First-principles data

crystal	space group	method	result
Ba3SrCa3	R3	r²SCAN	spin polarization of the current (negative for minority spin) 0.00 %; minimum plasma frequency over all directions 0.73 eV; ħω_p (largest principal component) 0.77 eV; ρ$_{0λ}$ 117.6 10⁻¹⁶ Ω m²; resistivity–mean free path product along the most favorable axis 115.6 10⁻¹⁶ Ω m²; (ρλ)_max (worst axis) 121.9 10⁻¹⁶ Ω m²
Y2PdSe	Cmcm	r²SCAN+rVV10	spin polarization of the current (negative for minority spin) 0.00 %; Fermi velocity (RMS average) 3.77 10⁵ m/s; minimum plasma frequency over all directions 1.75 eV; ρ$_{0λ}$ 22.2 10⁻¹⁶ Ω m²; resistivity–mean free path product along the most favorable axis 17.1 10⁻¹⁶ Ω m²; (ρλ)_max (worst axis) 50.9 10⁻¹⁶ Ω m²
La$_5$IrS$_4$	I4/mmm, tetragonal	r²SCAN	spin polarization of the current (negative for minority spin) 0.00 %; minimum plasma frequency over all directions 2.35 eV; ħω_p (largest principal component) 3.44 eV; ρ$_{0λ}$ 21.6 10⁻¹⁶ Ω m²; resistivity–mean free path product along the most favorable axis 18.4 10⁻¹⁶ Ω m²; (ρλ)_max (worst axis) 33.0 10⁻¹⁶ Ω m²
NbW3	Fm-3m	r²SCAN+rVV10	spin polarization of the current (negative for minority spin) 0.00 %; Fermi velocity (RMS average) 8.66 10⁵ m/s; minimum plasma frequency over all directions 7.08 eV; ρ$_{0λ}$ 9.3 10⁻¹⁶ Ω m²; resistivity–mean free path product along the most favorable axis 9.3 10⁻¹⁶ Ω m²; (ρλ)_max (worst axis) 9.3 10⁻¹⁶ Ω m²
Ca2ZnN	Cmcm	r²SCAN	spin polarization of the current (negative for minority spin) 0.00 %; minimum plasma frequency over all directions 0.58 eV; ħω_p (largest principal component) 4.26 eV; ρ$_{0λ}$ 26.4 10⁻¹⁶ Ω m²; resistivity–mean free path product along the most favorable axis 17.8 10⁻¹⁶ Ω m²; (ρλ)_max (worst axis) 430.1 10⁻¹⁶ Ω m²
ZrMo$_2$N	P4/nmm, tetragonal	r²SCAN	spin polarization of the current (negative for minority spin) 0.00 %; minimum plasma frequency over all directions 2.74 eV; ħω_p (largest principal component) 4.70 eV; ρ$_{0λ}$ 14.7 10⁻¹⁶ Ω m²; resistivity–mean free path product along the most favorable axis 11.9 10⁻¹⁶ Ω m²; (ρλ)_max (worst axis) 27.3 10⁻¹⁶ Ω m²
CsCl-type CoSi	Pm-3m	r²SCAN	spin polarization of the current (negative for minority spin) 65 %; minimum plasma frequency over all directions 4.88 eV; ħω_p (largest principal component) 4.88 eV; ρ$_{0λ}$ 17.8 10⁻¹⁶ Ω m²; resistivity–mean free path product along the most favorable axis 17.8 10⁻¹⁶ Ω m²; (ρλ)_max (worst axis) 17.8 10⁻¹⁶ Ω m²
SnSb4As3	R3m	r²SCAN	spin polarization of the current (negative for minority spin) 0.00 %; minimum plasma frequency over all directions 2.92 eV; ħω_p (largest principal component) 3.13 eV; ρ$_{0λ}$ 37.7 10⁻¹⁶ Ω m²; resistivity–mean free path product along the most favorable axis 34.7 10⁻¹⁶ Ω m²; (ρλ)_max (worst axis) 39.4 10⁻¹⁶ Ω m²